First-principles data

| Compound | Space group | Method | Result |
|---|---|---|---|
| L10 InMg | - | PBE | calculated bandgap energy 0.00 eV |
| CaNa2GeO4 | P2_12_12 | r2SCAN | mass density 3.38 g/cm3; atomisation energy per atom 4.64 eV atom⁻¹ |
| Ag2RhIr | P3m1 | PET-OMat-S (machine-learned potential) | lowest ω_opt(Γ) (< 0 if imaginary) 52.66 cm^-1 |
| Ni2F7 | Imma | r2SCAN+U | largest site-resolved magnetic moment 1.28 μ_B; μ_0M_s 0.11 T; unsigned degree of spin polarisation at EF 100 %; FM stabilisation energy against the most favourable competing order 9 meV per magnetic atom |